DFT results

When Co4CuRuAl2 (space group Cmmm, No. 65) is calculated with PBEsol, the E_f is -0.1 eV per atom.
We ran PBEsol on Si4CGe3 (space group Amm2, No. 38) and found that its E_f is 0.2 eV per atom.
When Co2AlGe (space group P-6m2, No. 187) is calculated with r²SCAN, the atomic volume is 12 Å³ per atom.
We ran r2SCAN+rVV10 on the HoHg(110)/Bi2Te2S(0001) interface and found that its minimum distance across the interface d_min is 2.80 Å.
When LaPt3Ge (space group Cmcm, No. 63) is calculated with r²SCAN, the shear modulus G is 34.9 GPa, the Young's modulus (Y) is 97.3 GPa, the ν is 0.40, the ρ is 13.7 g/cm³, the bulk modulus is 156 GPa and the universal anisotropy index A^U is 0.67.
When Ir4ZnB3 (space group Pmmm, No. 47) is calculated with r²SCAN, the position of the reflectivity dip is 540 nm and the reflectance at the local minimum of the reflection spectrum is 41 %.
When NbF4 (space group I4/mmm, No. 139) is calculated with vdW-DF-cx, the atomic volume is 14 Å³ per atom.
We ran PBEsol on Ba2Sr2SeSTe2 (space group Pm, No. 6) (2 + 2 superlattice) and found that its E_f is -1.9 eV per atom.
We ran r²SCAN on La4Sn5Ge2 (space group P2/m, No. 10) and found that its compression modulus is 61 GPa.
We ran r²SCAN on Si2Ge3 (space group Imma, No. 74) (remark: without LO-TO splitting) and found that its top zone-centre optical mode is 475 cm^-1.
When Fe3Pb (space group P63/mmc, No. 194) is calculated with HSE06, the lowest zone-center optical phonon frequency (negative if imaginary) is 74.32 cm^-1.
When B vacancy in BaBPO5 (space group P3221) (in the growth that favours it most) is calculated with r2SCAN with HSE06 band edges, the ΔE_f(q = +1) with the Fermi energy at the VBM is 2.86 eV, the ΔE_f(q = 0) with the Fermi energy at the VBM is 4.29 eV, the ΔE_f(q = -1) with the Fermi energy at the VBM is 6.93 eV, the ΔE_f(q = -2) with the Fermi energy at the VBM is 9.06 eV and the ΔE_f(q = -3) with the Fermi energy at the VBM is 12.18 eV.